DFT results

compound; space group; theory; result
RuPt; P4/mmm; HISS; cell volume (2 atoms) 28.01 Å³
CaNi2As2; I4/mmm; PET-OMat-S (machine-learned potential); "unit cell volume (Z = 2) 166.7 Å³; volume per atom 16.67 Å³"